## CuIn2S3Cl (R-3m)
r²SCAN results
conventional cell volume (hexagonal axes, 42 atoms): 911.8 Å³

## AgCuAl (P21/m)
r²SCAN results
conventional cell volume (Z = 2): 86.84 Å³

## NaHgIF2 (P21/m)
r2SCAN+rVV10 results
conventional cell volume: 210.4 Å³
number of atoms in the cell: 10

## Bi2O3 (P-3m1)
PBE+D4 results
conventional cell volume: 78.26 Å³
number of formula units Z: 1
volume per atom: 15.65 Å³

## WRuN (P4/nmm)
GGA-PBEsol results
conventional cell volume: 68.25 Å³
number of formula units Z: 2
volume per atom: 11.37 Å³

## SrCa2Zn2Ga2 (R-3m)
r²SCAN results
conventional cell volume (hexagonal axes): 537.1 Å³
number of formula units Z: 3

## CoF3 (C2/m)
r2SCAN+U results
conventional cell volume: 406.1 Å³
number of formula units Z: 8
volume per atom: 12.69 Å³

## NiAlPSe (R3m)
HSE results
remark: doubtful: it relaxed to a cell whose proportions differ from the given one's by over 8%
conventional cell volume (hexagonal axes, 12 atoms): 230.4 Å³

## La3AgIn2 (P-3m1)
r²SCAN results
conventional cell volume (12 atoms): 362.8 Å³

## CaLaCeZn (I4/mmm)
r²SCAN results
remark: doubtful
conventional cell volume (Z = 4): 528.7 Å³
volume per atom: 33.04 Å³

## AgS (C2/c)
PET-MAD-S 1.6 (machine-learned potential) results
conventional cell volume (8 atoms): 164.4 Å³
volume per atom: 20.55 Å³

## Mg3Au2Ag (P4/mmm)
r²SCAN results
conventional cell volume: 105.9 Å³
number of atoms in the cell: 6
volume per atom: 17.66 Å³

## ZrPd2Cd (Fm-3m)
TM results
conventional cell volume (16 atoms): 277.9 Å³

## ordered MgS0.5Te0.5 (Pmc21)
MACE-MPA-0 (machine-learned potential) results
conventional cell volume (8 atoms): 228.9 Å³
volume per atom: 28.61 Å³

## AgPdF3 (Pnma)
r²SCAN results
conventional cell volume (Z = 4): 279.6 Å³
volume per atom: 13.98 Å³

## Cr3SiP2 (Pnma)
r²SCAN results
conventional cell volume (24 atoms): 334.8 Å³

## YTaSe6 (Pm)
PBE+D3(BJ) results
conventional cell volume (8 atoms): 182.5 Å³
volume per atom: 22.81 Å³

## Mo (Im-3m)
HSE results
conventional cell volume (2 atoms): 30.85 Å³

## La5NS4 (R-3m)
GGA-PBEsol results
conventional cell volume (hexagonal axes): 690.9 Å³
number of formula units Z: 3

## CuAuBi2Te6 (Cm)
GGA-PBEsol results
conventional cell volume (20 atoms): 648.8 Å³

## LaFeAl2O6 (I-42m)
PET-OMat-S (machine-learned potential) results
remark: not the ground state
conventional cell volume: 206.3 Å³
number of formula units Z: 2

## Sr2ZrPdO6 (Fm-3m)
GGA-PBEsol results
conventional cell volume (Z = 4): 515.5 Å³

## rhombohedral perovskite KNbO3
PET-OMat-S (machine-learned potential) results
conventional cell volume (hexagonal axes): 205.4 Å³
number of formula units Z: 3

## NaLuTe2 (P-3m1)
r²SCAN results
conventional cell volume (Z = 1): 123.5 Å³
volume per atom: 30.86 Å³